Simulation summary

Q: What does HSE06+D3 give for C5H6N2O5 (space group P-1, #2) (pressure: 2 GPa)?
A: The calculated smallest direct gap is 3.711 eV.

Task: estimate the r²SCAN result for CuSn2 (space group I4/mcm).
Answer: electrons per atom (filled shells, Cu 3d) 9.7, band centre from the Fermi level (filled shells, Cu 3d) -3.46 eV, electrons per atom (filled shells, Sn 5s) 1.7, band centre from the Fermi level (filled shells, Sn 5s) -6.80 eV, electrons per atom (filled shells, Sn 5p) 2.5 and band centre from the Fermi level (filled shells, Sn 5p) -3.72 eV

Task: estimate the r²SCAN result for a dilute Cu solute in DyFeC2 (space group Amm2) (remark: it replaces Fe; with a chemical potential of 0.0 eV for the replaced atom).
Answer: heat of solution from its element 0.50 eV

Task: estimate the r²SCAN result for LiLaCuGe2(103) (space group I-4m2, #119).
Answer: adsorption energy of whole NH3 in r2SCAN -0.76 eV

Task: estimate the r2SCAN + SOC result for LaBiS3 (space group P2_1/m, #11) (remark: The undoped crystal's own electrons and holes change the coefficient by 10 μV/K or more up to 10¹⁸ per cm³ at 900 K, and the second set's often at heavier doping and lower temperature too. Those values hang on the gap, and on giving electrons and holes the same relaxation time. r2SCAN usually makes a gap too narrow. HSE06 gives these bands a gap of 1.32 eV).
Answer: undoped Seebeck coefficient (600 K) -360 μV/K and undoped Seebeck coefficient (900 K) -214 μV/K

Task: estimate the GGA-PBEsol result for ZnCdSb2P2 (space group P1).
Answer: highest zone-centre vibration of the computed cell 411.5 cm⁻¹ and energy of mixing from CdSbP and ZnSbP in the C2 structure 4.369 meV/atom

Task: estimate the G₀W₀@r2SCAN result for KTlSe (space group R3m, #160) (start: r²SCAN).
Answer: least direct gap by G0W0 from r2SCAN 2.53 eV and excess of the least direct gap over the band gap by G0W0 from r2SCAN 0.18 eV

Task: estimate the r2SCAN and r2SCAN+rVV10 result for MgSb4Te7 (space group P-3m1, #164).
Answer: static dielectric constant 104

Task: estimate the HSE result for In3AlAs4 (space group R3m, #160).
Answer: net magnetic moment 0.0 μB/atom

Q: What does r²SCAN give for ScSeS (space group P-1) (at 300 K)?
A: The frequency below which heat is carried (50%) is 59 cm-1 and the frequency below which heat is carried (90%) is 200 cm-1.

Task: estimate the r2SCAN+rVV10 result for amorphous ZrO2–Sc2O3–HfO2–Al2O3 (56.1 mol% ZrO2, 13.4 mol% Sc2O3, 22 mol% HfO2, 8.5 mol% Al2O3) (remark: a learned potential made the glass).
Answer: harmonic heat capacity (500 K) 0.532 J/(g K) and harmonic heat capacity (600 K) 0.551 J/(g K)

Task: estimate the r2SCAN+rVV10 shifted to the HSE06 gap result for Ba2SnSe2S2 (space group P21/m).
Answer: refractive index at 589 nm (along b) 2.38, refractive index at 589 nm (perpendicular to the bc plane) 2.41 and refractive index at 589 nm (along c) 2.52

Task: estimate the r2SCAN+rVV10 with HSE06 band edges result for a Pr (0001) (P6_3/mmc)/InOF (100) (Fddd) stack (remark: this method failed a lab check: a barrier's change between two metals on one substrate; 4f levels left out).
Answer: electron barrier -0.632 eV and hole barrier 3.77 eV

Q: What does GGA-PBEsol give for Pb5Se3Te2 (space group Immm, #71) (pressure: 2 GPa)?
A: The lowest optical phonon at the zone centre (negative if imaginary) is 18.13 cm⁻¹.

Task: estimate the r²SCAN result for In4GaBAs6 (space group Pm).
Answer: volume 25 Å³/atom

Q: What does HSE give for rubidium calcium trichloride(100) (space group P4/mbm, #127) (7.4 Å thick layer)?
A: The calculated smallest direct gap is 6.392 eV.

Q: What does r²SCAN give for Na2Sb2(C2O4)F6 (space group C2/c, #15)?
A: The nearest neighbours (C–O) is 1.25 Å, the nearest neighbours (Sb–F) is 1.95 Å and the nearest neighbours (Na–F) is 2.22 Å.

Task: estimate the RPBE result for U5Ge4(10-10) (space group P6_3/mcm, #193) (remark: on (10−10), next to U).
Answer: barrier to splitting gaseous CH4 in RPBE 1.122 eV, transition-state energy for splitting CH4 in RPBE 1.12 eV and energy of CH4's fragments side by side in RPBE 0.59 eV

Q: What does r²SCAN give for Y8PtIn2 (space group C2/m, #12)?
A: The interband ε2 (3 eV) is 9.4 and the interband ε2 (5 eV) is 5.5.

Q: What does r2SCAN+rVV10 give for Pnma CaH2(100) on I-42d CuInSe2(110)?
A: The work of separation is 0.834 J/m², the shortest distance across is 1.60 Å and the interface dipole is -0.866 eV.

Q: What does r²SCAN give for Mg3Ni4In2 (space group P-3m1)?
A: The mean Bader basin volume (Mg) is 5.7 Å³, the mean Bader basin volume (Ni) is 18.8 Å³ and the mean Bader basin volume (In) is 20.8 Å³.

Task: estimate the r2SCAN with HSE06 band edges result for a Mg-on-vanadium antisite defect in α-magnesium pyrovanadate (4e site (0.36, 0.74, 0.03)) (remark: further charges may be stable).
Answer: zero phonon line (hole capture at charge 0) 2.76 eV and classical barrier to nonradiative capture (hole capture at charge 0) 0.05 eV

Task: estimate the r2SCAN+rVV10 result for a self-localized electron in C4H8Li2O8 (space group P-1, #2).
Answer: trapping energy 1.24 eV, level below conduction band 3.44 eV and distortion energy 2.20 eV

Q: What does r²SCAN give for Sc5IrZn4 (space group P4/mmm, #123)?
A: The elastic constant (C11) is 110 GPa, the elastic constant (C12) is 101 GPa, the elastic constant (C13) is 77.1 GPa, the elastic constant (C33) is 126 GPa, the elastic constant (C44) is 78.3 GPa and the elastic constant (C66) is 74.3 GPa.